First-principles data

crystal	symmetry	method	result
Zn4InAlO7	P63/mmc	SevenNet-0 (machine-learned potential)	unit cell volume (Z = 2) 312.8 Å³
Li₂BaSiTe₄	I4̄2m, no. 121	r²SCAN+rVV10	conventional cell volume 499.4 Å³; number of formula units Z 2
FrGeCl3	Pm-3m	r²SCAN+rVV10	cell volume (5 atoms) 145.8 Å³; volume per atom 29.15 Å³
ZrPtGe2	Pmc21	DFT-PBEsol	unit cell volume 140.5 Å³; number of atoms in the cell 8; volume per atom 17.56 Å³
claudetite II (As2O3)	P21/c	r²SCAN+D4	unit-cell volume (Z = 4) 326.8 Å³
LiBiPb₂O₆	R3, no. 146	MACE-MPA-0 (machine-learned potential)	volume of the unit cell (hexagonal axes) 433.3 Å³; number of formula units Z 3; volume per atom 14.44 Å³
1T-hafnium diselenide	-	r²SCAN+rVV10	unit cell volume 75.63 Å³; number of atoms in the cell 3
YPd₂Bi	Fm3̄m, no. 225	DFT-r2SCAN	cell volume 328.5 Å³; number of formula units Z 4; volume per atom 20.53 Å³
GaCr₃O₆	R3, no. 146	DFT-PBE	cell volume (hexagonal axes, Z = 3) 296.4 Å³
Ag₁₂Sn₂BiSb	I4/mmm, no. 139	MACE-MPA-0 (machine-learned potential)	cell volume 645.8 Å³; number of formula units Z 2; volume per atom 20.18 Å³
In₂PBi	P3m1, no. 156	MACE-MPA-0 (machine-learned potential)	unit cell volume 130.3 Å³; number of formula units Z 1; volume per atom 32.59 Å³
chalcopyrite cadmium germanium phosphide	I4̄2d, no. 122	HISS	cell volume V (16 atoms) 353.5 Å³
Ca₃PbO₄	Pm3̄m, no. 221	DFT-HSE06	volume of the unit cell (Z = 1) 119.8 Å³; volume per atom 14.98 Å³
dolomite-type CaSn(BO₃)₂	-	DFT-HSE06	cell volume V (hexagonal axes, Z = 3) 331.2 Å³
Ga₂AlSb₃	Cm, no. 8	PET-OMAD-S (machine-learned potential)	cell volume 689.4 Å³; number of atoms in the cell 24; volume per atom 28.72 Å³
Hg₄SSeTe₂	Pm, no. 6	DFT-PBEsol	conventional cell volume 247.0 Å³; number of formula units Z 1; volume per atom 30.87 Å³